First-principles data

1. LaPd2Ga2 in P4/nmm, neutral La vacancy, La-rich: r2SCAN (remark: ends as another defect, in which one Pd atom has left its own site and ends 1.2 Å from the empty one) change in net magnetic moment 0.0 μ_B
2. orthorhombic V6BaO11 in Cmcm, neutral missing Ba atom, Ba-rich: r2SCAN+U change in net magnetic moment -2 μ_B
3. tetragonal Rh6CoCr in P4/mmm, neutral missing Rh atom, site 2f at 0 0.5 0, Rh-rich: r2SCAN change in net magnetic moment 0.1 μ_B
4. trigonal IrMnSrO6 in P312, neutral missing O atom, O-rich: r2SCAN+U change in net magnetic moment 2 μ_B
5. tetragonal ordered Hg0.5Cd0.25Zn0.25S in I-42m, neutral missing Cd atom, Cd-rich: r2SCAN change in net magnetic moment 0.0 μ_B